DFT results

We ran r²SCAN on NiPd2As4 (C2/m) and found that its bare conduction-electron plasma energy E_p is 4.98 eV, its smallest principal value of unscreened ħω_p is 4.25 eV, its lowest plasmon energy is 19.04 eV, its quasi-static Q_LSPR (−ε_1/ε_2) at 633 nm is 0.31, its percentage of solar radiation absorbed by an opaque slab is 35 % and its luminous transmittance T_lum for a 10 nm thin film is 19 %.
When Zn3Hg2Te5 (R3m) (fixed Cd3Hg2Te5 cell) is calculated with PBEsol, the lowest zone-center optical phonon frequency (negative if imaginary) is 20.70 cm-1.